| Crystal | Space group | System | Theory | Remark | Surface ionization potential (IP) [eV] |
|---|---|---|---|---|---|
| layered perovskite KLaTiO$_{4}$ | - | (001)-oriented surface | r2SCAN meta-GGA | - | 3.97 |
| Sc$_{3}$VO$_{6}$ | R$\bar{3}$ | (21$\bar{3}$4)-oriented surface | r2SCAN meta-GGA | - | 3.27 |
| KBiTe$_{2}$ | R$\bar{3}$m | (11$\bar{2}$0)-oriented surface, d$_{slab}$ = 6.8 Å | r2SCAN meta-GGA | - | 4.40 |
| La3MoN5 | I4/mcm | (101) surface, ending in half a plane of N over La, from the bulk band edges | r2SCAN meta-GGA | - | 3.85 |
| Ca$_{2}$CuZn$_{2}$P$_{3}$ | P6$_{3}$/mmc | (10$\bar{1}$2)-oriented surface, terminated by a half-occupied layer of Ca, with Cu (out of CuP$_{2}$), 2 P (out of CuP$_{2}$), Zn, a half-occupied layer of Ca and Zn beneath, from the bulk band edges | HSE06 hybrid DFT | - | 2.83 |
| MnFeV$_{4}$O$_{12}$ | C2 | (010)-oriented surface, terminated by 2 O, with MnV$_{2}$ beneath, from the bulk band edges | HSE06 hybrid DFT | - | 7.06 |
| Sn$_{6}$SiO$_{8}$ | F$\bar{4}$3m | (100)-oriented surface, terminated by 2 O, with Sn beneath, from the bulk band edges | r2SCAN meta-GGA | - | 5.34 |
| Na2ThAg2Se4 | C2/m | (001) surface, 13.9 Å film | vdW-DF2 | - | 4.29 |
| LaInO3 | P63/mmc | (10-11) surface, ending in half a plane of La over 2 O, from the bulk band edges | HSE06 hybrid DFT | - | 5.52 |
| BaNb$_{2}$O$_{6}$ | C222$_{1}$ | (110)-oriented surface, terminated by 2 O, with Ba beneath, from the bulk band edges | HSE06 hybrid DFT | - | 7.20 |
| Li$_{4}$TeO$_{5}$ | P$\bar{1}$ | ($\bar{1}$21)-oriented surface, terminated by 0.5 O (out of Li$_{4}$TeO$_{5}$), with Li$_{4}$TeO$_{4.5}$ (out of Li$_{4}$TeO$_{5}$) and Li$_{4}$TeO$_{5}$ beneath, from the bulk band edges | r2SCAN meta-GGA | - | 7.65 |
| scheelite-type SrZnF$_{4}$ | - | (101)-oriented surface, F-terminated, with Zn beneath, from the bulk band edges | HSE06 hybrid DFT | - | 9.96 |
| Cs2AuBi | Cmcm | (100) surface | r2SCAN meta-GGA | - | 1.57 |
| Sn2SSe | Pmc21 | sheet, 2 layers | r2SCAN+rVV10 | doubtful | 4.61 |
| Mg$_{2}$SeS | R$\bar{3}$m | (10$\bar{1}$1)-oriented surface, terminated by a half-occupied layer of S, with Mg beneath, from the bulk band edges | r2SCAN meta-GGA | - | 6.07 |
| α-Y$_{2}$TiO$_{5}$ | - | (001)-oriented surface, YO-terminated, with O beneath, from the bulk band edges | HSE06 hybrid DFT | - | 6.45 |
| tetragonal YOF | P4/nmm | (101) surface, ending in OF over Y, from the bulk band edges | r2SCAN meta-GGA | - | 6.43 |
| Ba$_{3}$Ca$_{2}$Si$_{2}$N$_{6}$ | C2/c | (11$\bar{1}$)-oriented surface, terminated by a half-occupied layer of Ca, with N beneath, from the bulk band edges | HSE06 hybrid DFT | - | 2.24 |
| LiBaP | P6$_{3}$/mmc | (10$\bar{1}$1)-oriented surface | r2SCAN meta-GGA | - | 2.58 |
| beta-PtI2 | P21/c | (100) surface, ending in I over Pt, I and I, from the bulk band edges | r2SCAN+rVV10 | - | 5.63 |
| La$_{3}$NiAlS$_{7}$ | P6$_{3}$ | (10$\bar{1}$0)-oriented surface, terminated by a half-occupied layer of Ni, with S beneath, from the bulk band edges | HSE06 hybrid DFT | - | 6.07 |
| ilmenite-type MgSnO3 | R-3 | (0001) surface | r2SCAN meta-GGA | - | 6.22 |
| Cu$_{2}$In$_{2}$SeS$_{3}$ | C2 | (001)-oriented surface, Cu-terminated, with S beneath, from the bulk band edges | HSE06 hybrid DFT | - | 5.85 |
| Ba$_{3}$SrMo$_{4}$O$_{16}$ | P1 | (001)-oriented surface, Sr-terminated, with O beneath, from the bulk band edges | r2SCAN meta-GGA | - | 6.28 |
| Ga$_{7}$AlSb$_{8}$ | F$\bar{4}$3m | (100)-oriented surface, terminated by a half-occupied layer of Ga, with 4 Sb beneath, from the bulk band edges | HSE06 hybrid DFT | - | 4.61 |
| chalcopyrite NaPN$_{2}$ | I$\bar{4}$2d | (110)-oriented surface | r2SCAN meta-GGA | - | 5.40 |
| Zn$_{5}$S$_{4}$Se | I$\bar{4}$m2 | (100)-oriented surface, d$_{slab}$ = 7.7 Å | PBEsol+D3(BJ) | - | 5.98 |
| Fr$_{5}$AuBr$_{4}$ | I4/mmm | (100)-oriented surface, d$_{slab}$ = 5.2 Å | DFT (PBEsol) | - | 4.66 |
| Pr$_{6}$RuBr$_{10}$ | P$\bar{1}$ | (010)-oriented surface, Br-terminated, with Br and Pr beneath, from the bulk band edges | r2SCAN+rVV10 | 4f levels left out | 3.99 |
| GaSnTaO$_{6}$ | Pbcn | (010)-oriented surface | r2SCAN meta-GGA | - | 7.57 |
| La2Mn2O3Se2 | I4/mmm | (101) surface, ending in La over O, from the bulk band edges | HSE06 hybrid DFT | - | 3.55 |
| ScCrS$_{3}$ | R$\bar{3}$ | (0001)-oriented surface, Sc-terminated, with 3 S beneath, from the bulk band edges | r2SCAN meta-GGA | - | 7.37 |